Calculated properties

- Ba2ZnBiAs [P21/m]: HSE06 + SOC Seebeck coefficient along the most conductive principal axis at 300 K without doping 657 μV K⁻¹, Seebeck coefficient along the most conductive principal axis at 600 K without doping 319 μV K⁻¹, Seebeck coefficient along the most conductive principal axis at 900 K without doping 202 μV K⁻¹, thermopower S at 600 K (undoped, direction of second-highest electrical conductivity) -84 μV K⁻¹, thermopower S at 900 K (undoped, direction of second-highest electrical conductivity) -45 μV K⁻¹
- YMgAl [P-62m]: r²SCAN + SOC (remark: The undoped crystal's own electrons and holes change the coefficient by 10 μV/K or more up to 10²¹ per cm³ at 300 K, up to 10²¹ at 600 K and up to 10²¹ at 900 K, and the second set's often at heavier doping and lower temperature too. Those values, of which some even have their sign reversed, hang on the overlap, and on giving electrons and holes the same relaxation time. r2SCAN can close a real gap. HSE06 gives these bands no gap) intrinsic Seebeck coefficient at 300 K -17 μV K⁻¹, intrinsic Seebeck coefficient at 600 K -26 μV K⁻¹, intrinsic Seebeck coefficient at 900 K -24 μV K⁻¹
- Cu2In2Te3S [C2]: HSE06 + SOC intrinsic Seebeck coefficient at 600 K -461 μV K⁻¹, intrinsic Seebeck coefficient at 900 K -308 μV K⁻¹
- SnAg2SrSe2S2 [C2]: r²SCAN + SOC (remark: The undoped crystal's own electrons and holes change the coefficient by 10 μV/K or more up to 10¹⁸ per cm³ at 600 K and up to 10¹⁹ at 900 K, and the second set's often at heavier doping and lower temperature too. Those values hang on the gap, and on giving electrons and holes the same relaxation time. r2SCAN usually makes a gap too narrow. HSE06 gives these bands a gap of 0.83 eV) intrinsic Seebeck coefficient at 300 K -100 μV K⁻¹, intrinsic Seebeck coefficient at 600 K -49 μV K⁻¹, intrinsic Seebeck coefficient at 900 K -14 μV K⁻¹
- InLaSe2 [Amm2]: HSE06 + SOC Sc (undoped, 300 K) 404 μV K⁻¹, Sc (undoped, 600 K) 303 μV K⁻¹, Sc (undoped, 900 K) 256 μV K⁻¹
- Sn2CaSrTe4 [P2/m]: HSE06 + SOC Seebeck coefficient along the most conductive principal axis at 900 K without doping -189 μV K⁻¹, thermopower S at 900 K (undoped, direction of second-highest electrical conductivity) -164 μV K⁻¹, undoped Seebeck coefficient along the third-best conducting direction at 900 K 411 μV K⁻¹
- RhZrSb [F-43m]: r²SCAN + SOC (remark: The undoped crystal's own electrons and holes change the coefficient by 10 μV/K or more up to 10¹⁸ per cm³ at 900 K, and the second set's often at heavier doping and lower temperature too. Those values hang on the gap, and on giving electrons and holes the same relaxation time. HSE06 gives these bands a gap of 1.49 eV) intrinsic Seebeck coefficient at 600 K 361 μV K⁻¹, intrinsic Seebeck coefficient at 900 K 193 μV K⁻¹
- CaSn4Te5 [I4/mmm]: HSE06 + SOC intrinsic Seebeck coefficient at 300 K 155 μV K⁻¹, intrinsic Seebeck coefficient at 600 K 120 μV K⁻¹, intrinsic Seebeck coefficient at 900 K 100 μV K⁻¹
- YSiTe3 [P-31m]: r²SCAN + SOC (remark: The undoped crystal's own electrons and holes change the coefficient by 10 μV/K or more up to 10¹⁸ per cm³ at 900 K, and the second set's often at heavier doping and lower temperature too. Those values hang on the gap, and on giving electrons and holes the same relaxation time. r2SCAN usually makes a gap too narrow. HSE06 gives these bands a gap of 1.21 eV) intrinsic Seebeck coefficient at 600 K -124 μV K⁻¹, intrinsic Seebeck coefficient at 900 K -116 μV K⁻¹
- SnSb2Te4 [R-3m]: HSE06 + SOC intrinsic Seebeck coefficient at 300 K 7 μV K⁻¹, intrinsic Seebeck coefficient at 600 K 81 μV K⁻¹, intrinsic Seebeck coefficient at 900 K 84 μV K⁻¹
- AuYBaSe3 [Cmcm]: r²SCAN + SOC intrinsic Seebeck coefficient at 900 K -39 μV K⁻¹
- Ba2Mg2Sb3 [C2/m]: HSE06 + SOC Seebeck coefficient along the most conductive principal axis at 600 K without doping 75 μV K⁻¹, Seebeck coefficient along the most conductive principal axis at 900 K without doping 73 μV K⁻¹, thermopower S at 600 K (undoped, direction of second-highest electrical conductivity) -88 μV K⁻¹, undoped Seebeck coefficient along the third-best conducting direction at 600 K -57 μV K⁻¹, undoped Seebeck coefficient along the third-best conducting direction at 900 K -24 μV K⁻¹
- SnMgAsP [Cc]: HSE06 + SOC Seebeck coefficient along the most conductive principal axis at 900 K without doping -443 μV K⁻¹, thermopower S at 900 K (undoped, direction of second-highest electrical conductivity) -603 μV K⁻¹, undoped Seebeck coefficient along the third-best conducting direction at 900 K -684 μV K⁻¹
- ordered Sc2Se2.5S0.5 [C2/m]: HSE06 + SOC Seebeck coefficient along the most conductive principal axis at 300 K without doping -320 μV K⁻¹, Seebeck coefficient along the most conductive principal axis at 600 K without doping -197 μV K⁻¹, Seebeck coefficient along the most conductive principal axis at 900 K without doping -144 μV K⁻¹, thermopower S at 300 K (undoped, direction of second-highest electrical conductivity) -378 μV K⁻¹, thermopower S at 600 K (undoped, direction of second-highest electrical conductivity) -241 μV K⁻¹, thermopower S at 900 K (undoped, direction of second-highest electrical conductivity) -204 μV K⁻¹
- B1 zinc monoselenide: r²SCAN + SOC (remark: The undoped crystal's own electrons and holes change the coefficient by 10 μV/K or more up to 10²¹ per cm³ at 300 K, up to 10²¹ at 600 K and up to 10²¹ at 900 K, and the second set's often at heavier doping and lower temperature too. Those values hang on the overlap, and on giving electrons and holes the same relaxation time. r2SCAN can close a real gap. HSE06 gives these bands no gap) intrinsic Seebeck coefficient at 300 K 41 μV K⁻¹, intrinsic Seebeck coefficient at 600 K 48 μV K⁻¹, intrinsic Seebeck coefficient at 900 K 46 μV K⁻¹
- OsZrSi [Pnma]: HSE06 + SOC Seebeck coefficient Sa of the undoped material at 300 K -158 μV K⁻¹, Seebeck coefficient Sa of the undoped material at 600 K -146 μV K⁻¹, Seebeck coefficient Sa of the undoped material at 900 K -144 μV K⁻¹, intrinsic b-axis thermopower at 300 K -99 μV K⁻¹, intrinsic b-axis thermopower at 600 K -35 μV K⁻¹, intrinsic b-axis thermopower at 900 K 34 μV K⁻¹